Calculations on Ni₂SnP (#62) with DFT (r2SCAN) yield an interband part of Im ε(ω) at a photon energy of 3 eV of 13 and an interband part of Im ε(ω) at a photon energy of 5 eV of 9.6.

With DFT (r2SCAN), we obtain for Y₃Mg₃Rh₂Ag (#189) an interband part of Im ε(ω) at a photon energy of 0.5 eV of 89, an interband part of Im ε(ω) at a photon energy of 0.75 eV of 52, an interband part of Im ε(ω) at a photon energy of 1 eV of 44, an interband part of Im ε(ω) at a photon energy of 1.25 eV of 33, an interband part of Im ε(ω) at a photon energy of 1.5 eV of 21 and an interband part of Im ε(ω) at a photon energy of 2 eV of 19.

With DFT (r2SCAN), we obtain for Ca₂RhSn₈ (#123) an interband part of Im ε(ω) at a photon energy of 3 eV of 13 and an interband part of Im ε(ω) at a photon energy of 5 eV of 5.4.

Calculations on Y2Pt5Cu5 (Pmmm) with DFT (r2SCAN) yield an interband part of Im ε(ω) at a photon energy of 0.5 eV of 67, an interband part of Im ε(ω) at a photon energy of 0.75 eV of 72, an interband part of Im ε(ω) at a photon energy of 1 eV of 44, an interband part of Im ε(ω) at a photon energy of 1.25 eV of 29, an interband part of Im ε(ω) at a photon energy of 1.5 eV of 26 and an interband part of Im ε(ω) at a photon energy of 2 eV of 17.

With DFT (r2SCAN), we obtain for La6Rh2IrN (R3) an interband part of Im ε(ω) at a photon energy of 3 eV of 15 and an interband part of Im ε(ω) at a photon energy of 5 eV of 7.5.

Calculations on Zr₃S₄ (#65) with DFT (r2SCAN) yield an interband part of Im ε(ω) at a photon energy of 0.5 eV of 15, an interband part of Im ε(ω) at a photon energy of 0.75 eV of 13, an interband part of Im ε(ω) at a photon energy of 1 eV of 35, an interband part of Im ε(ω) at a photon energy of 1.25 eV of 23, an interband part of Im ε(ω) at a photon energy of 1.5 eV of 10 and an interband part of Im ε(ω) at a photon energy of 2 eV of 4.4.

With DFT (r2SCAN), we obtain for Mn₄ZnC₂P (#187) an interband part of Im ε(ω) at a photon energy of 0.5 eV of 16, an interband part of Im ε(ω) at a photon energy of 0.75 eV of 22, an interband part of Im ε(ω) at a photon energy of 1 eV of 27, an interband part of Im ε(ω) at a photon energy of 1.25 eV of 32, an interband part of Im ε(ω) at a photon energy of 1.5 eV of 32 and an interband part of Im ε(ω) at a photon energy of 2 eV of 26.

Calculations on PdCu₄ (#84) with DFT (r2SCAN) yield an interband part of Im ε(ω) at a photon energy of 0.5 eV of 36, an interband part of Im ε(ω) at a photon energy of 0.75 eV of 21, an interband part of Im ε(ω) at a photon energy of 1 eV of 28, an interband part of Im ε(ω) at a photon energy of 1.25 eV of 20, an interband part of Im ε(ω) at a photon energy of 1.5 eV of 18 and an interband part of Im ε(ω) at a photon energy of 2 eV of 14.

Calculations on Ca₂Pd₆GeB (#166) with DFT (r2SCAN) yield an interband part of Im ε(ω) at a photon energy of 0.5 eV of 63, an interband part of Im ε(ω) at a photon energy of 0.75 eV of 40, an interband part of Im ε(ω) at a photon energy of 1 eV of 27, an interband part of Im ε(ω) at a photon energy of 1.25 eV of 20, an interband part of Im ε(ω) at a photon energy of 1.5 eV of 13 and an interband part of Im ε(ω) at a photon energy of 2 eV of 19.

Calculations on Ca₂InBi₄ (#139) with r2SCAN+rVV10 yield an interband part of Im ε(ω) at a photon energy of 0.5 eV of 74, an interband part of Im ε(ω) at a photon energy of 0.75 eV of 51, an interband part of Im ε(ω) at a photon energy of 1 eV of 27, an interband part of Im ε(ω) at a photon energy of 1.25 eV of 23, an interband part of Im ε(ω) at a photon energy of 1.5 eV of 14 and an interband part of Im ε(ω) at a photon energy of 2 eV of 9.3.

Calculations on ordered Zr₀.₅Ti₀.₅C (#166) with DFT (r2SCAN) yield an interband part of Im ε(ω) at a photon energy of 3 eV of 13 and an interband part of Im ε(ω) at a photon energy of 5 eV of 10.

Calculations on YSc₂Se₃ (#71) with DFT (r2SCAN) yield an interband part of Im ε(ω) at a photon energy of 0.5 eV of 75, an interband part of Im ε(ω) at a photon energy of 0.75 eV of 21, an interband part of Im ε(ω) at a photon energy of 1 eV of 8.3, an interband part of Im ε(ω) at a photon energy of 1.25 eV of 5.0, an interband part of Im ε(ω) at a photon energy of 1.5 eV of 3.7 and an interband part of Im ε(ω) at a photon energy of 2 eV of 2.9.

With DFT (r2SCAN), we obtain for MnFe₃ (#139) an interband part of Im ε(ω) at a photon energy of 0.5 eV of 66, an interband part of Im ε(ω) at a photon energy of 0.75 eV of 54, an interband part of Im ε(ω) at a photon energy of 1 eV of 47, an interband part of Im ε(ω) at a photon energy of 1.25 eV of 46, an interband part of Im ε(ω) at a photon energy of 1.5 eV of 45 and an interband part of Im ε(ω) at a photon energy of 2 eV of 29.

With DFT (r2SCAN), we obtain for Heusler Pd₂ZrSn an interband part of Im ε(ω) at a photon energy of 0.5 eV of 15, an interband part of Im ε(ω) at a photon energy of 0.75 eV of 13, an interband part of Im ε(ω) at a photon energy of 1 eV of 17, an interband part of Im ε(ω) at a photon energy of 1.25 eV of 22, an interband part of Im ε(ω) at a photon energy of 1.5 eV of 19 and an interband part of Im ε(ω) at a photon energy of 2 eV of 15.

Calculations on YNiAuSi₂ (#119) with DFT (r2SCAN) yield an interband part of Im ε(ω) at a photon energy of 3 eV of 15 and an interband part of Im ε(ω) at a photon energy of 5 eV of 9.2.

With DFT (r2SCAN), we obtain for HfTiNiRh (#216) an interband part of Im ε(ω) at a photon energy of 0.5 eV of 100, an interband part of Im ε(ω) at a photon energy of 0.75 eV of 34, an interband part of Im ε(ω) at a photon energy of 1 eV of 21, an interband part of Im ε(ω) at a photon energy of 1.25 eV of 20, an interband part of Im ε(ω) at a photon energy of 1.5 eV of 13 and an interband part of Im ε(ω) at a photon energy of 2 eV of 6.9.

Calculations on UNTe (#129) with DFT (r2SCAN) yield an interband part of Im ε(ω) at a photon energy of 3 eV of 10 and an interband part of Im ε(ω) at a photon energy of 5 eV of 4.7.

With DFT (r2SCAN), we obtain for Ba₂AuZn₃Ga₄ (#115) an interband part of Im ε(ω) at a photon energy of 0.5 eV of 55, an interband part of Im ε(ω) at a photon energy of 0.75 eV of 28, an interband part of Im ε(ω) at a photon energy of 1 eV of 25, an interband part of Im ε(ω) at a photon energy of 1.25 eV of 27, an interband part of Im ε(ω) at a photon energy of 1.5 eV of 24 and an interband part of Im ε(ω) at a photon energy of 2 eV of 15.

With DFT (r2SCAN), we obtain for NiCuGa₄ (#140) an interband part of Im ε(ω) at a photon energy of 0.5 eV of 107, an interband part of Im ε(ω) at a photon energy of 0.75 eV of 72, an interband part of Im ε(ω) at a photon energy of 1 eV of 45, an interband part of Im ε(ω) at a photon energy of 1.25 eV of 29, an interband part of Im ε(ω) at a photon energy of 1.5 eV of 21 and an interband part of Im ε(ω) at a photon energy of 2 eV of 17.

Calculations on Pd₂CuGe (#63) with DFT (r2SCAN) yield an interband part of Im ε(ω) at a photon energy of 0.5 eV of 71, an interband part of Im ε(ω) at a photon energy of 0.75 eV of 28, an interband part of Im ε(ω) at a photon energy of 1 eV of 24, an interband part of Im ε(ω) at a photon energy of 1.25 eV of 23, an interband part of Im ε(ω) at a photon energy of 1.5 eV of 16 and an interband part of Im ε(ω) at a photon energy of 2 eV of 16.

With DFT (r2SCAN), we obtain for YHf₂Pt₂ (#139) an interband part of Im ε(ω) at a photon energy of 0.5 eV of 28, an interband part of Im ε(ω) at a photon energy of 0.75 eV of 30, an interband part of Im ε(ω) at a photon energy of 1 eV of 27, an interband part of Im ε(ω) at a photon energy of 1.25 eV of 18, an interband part of Im ε(ω) at a photon energy of 1.5 eV of 18 and an interband part of Im ε(ω) at a photon energy of 2 eV of 14.

Calculations on V₅P₂N (#55) with DFT (r2SCAN) yield an interband part of Im ε(ω) at a photon energy of 0.5 eV of 97, an interband part of Im ε(ω) at a photon energy of 0.75 eV of 70, an interband part of Im ε(ω) at a photon energy of 1 eV of 59, an interband part of Im ε(ω) at a photon energy of 1.25 eV of 45, an interband part of Im ε(ω) at a photon energy of 1.5 eV of 37 and an interband part of Im ε(ω) at a photon energy of 2 eV of 27.

With DFT (r2SCAN), we obtain for MgAuZn4 (F-43m) an interband part of Im ε(ω) at a photon energy of 3 eV of 15 and an interband part of Im ε(ω) at a photon energy of 5 eV of 3.0.

With DFT (r2SCAN), we obtain for MnFeIr₆ (#123) an interband part of Im ε(ω) at a photon energy of 0.5 eV of 177, an interband part of Im ε(ω) at a photon energy of 0.75 eV of 108, an interband part of Im ε(ω) at a photon energy of 1 eV of 64, an interband part of Im ε(ω) at a photon energy of 1.25 eV of 60, an interband part of Im ε(ω) at a photon energy of 1.5 eV of 54 and an interband part of Im ε(ω) at a photon energy of 2 eV of 38.